{"compound": "monoclinic Cr(NH3)2F3", "space_group": "C2/m, #12", "method": "r2SCAN+U+rVV10", "energy above hull [meV/atom]": 3, "density [g/cm³]": 2.45}
{"compound": "CdHgZn6Te8", "space_group": "P3m1", "method": "PBEsol", "lowest optical phonon at the zone centre (negative if imaginary) [cm⁻¹]": 15.73}